DFT results

Within r2SCAN+rVV10, matlockite-type lead fluorobromide (001) with a cubic Ni₃Ge(110) overlayer is found to have a shortest distance across of 2.33 Å and an interface dipole of -0.41 eV.

Fm-3m CeO2(111) on Cm B4C(010) was studied in r2SCAN+rVV10, where its shortest distance across equals 1.39 Å and its interface dipole equals -0.442 eV.

Within r2SCAN+rVV10, tetragonal barium tritelluride (100) with a tetragonal niobium phosphide (001) overlayer is found to have a shortest distance across of 2.74 Å.

Within r2SCAN+rVV10, tetragonal barium molybdate (001) with a body-centered cubic molybdenum(110) overlayer is found to have a shortest distance across of 2.05 Å and an interface dipole of 1.25 eV.

Within r2SCAN+rVV10, cubic pyrochlore calcium pyroniobate (110) with an α-W(110) overlayer is found to have a shortest distance across of 2.00 Å and an interface dipole of 1.72 eV.

Within r2SCAN+rVV10, tetragonal Ag₂BaGeS₄(110) with a face-centered cubic gold(111) overlayer, lattice match 3 is found to have a shortest distance across of 2.50 Å and an interface dipole of 0.827 eV.

Within r2SCAN+rVV10, tetragonal iron platinum (001) with an orthorhombic V₃B₄(001) overlayer is found to have a shortest distance across of 2.30 Å.

orthorhombic calcium zirconate (100) with an orthorhombic zirconium monosilicide (010) overlayer was studied in r2SCAN+rVV10, where its shortest distance across equals 1.78 Å and its interface dipole equals 1.45 eV.

P21/c MoO2(010) on Fm-3m ZrO2(111) was studied in r2SCAN+rVV10, where its shortest distance across equals 1.80 Å and its interface dipole equals 1.08 eV.

rhombohedral lanthanum aluminate (011̄2) with a trigonal CaMg₂As₂(0001) overlayer was studied in r2SCAN+rVV10, where its shortest distance across equals 1.91 Å.

cuprite cuprous oxide (110) with a delafossite PtCoO₂(011̄2) overlayer was studied in r2SCAN+rVV10, where its shortest distance across equals 1.85 Å and its interface dipole equals 0.632 eV.

Within r2SCAN+rVV10, rhombohedral aluminum fluoride (011̄2) with a tetragonal Ti₅Si₄(101) overlayer is found to have a shortest distance across of 2.01 Å and an interface dipole of -1.28 eV.

tetragonal Ag₂BaGeS₄(110) with a titanium disilicide (001) (Fddd) overlayer was studied in r2SCAN+rVV10, where its shortest distance across equals 2.47 Å and its interface dipole equals -0.0942 eV.

Within r2SCAN+rVV10, tetragonal barium titanate (100) with a rhombohedral Pd₂₀Te₇(011̄2) overlayer is found to have a shortest distance across of 2.14 Å and an interface dipole of 0.20 eV.

Within r2SCAN+rVV10, α-GaF₃(0001) with a hexagonal magnesium(0001) overlayer, lattice match 2 is found to have a shortest distance across of 1.91 Å.

Within r2SCAN+rVV10, hexagonal beryllium oxide (112̄0) with a cubic YPt₃(100) overlayer is found to have a shortest distance across of 2.21 Å and an interface dipole of 0.15 eV.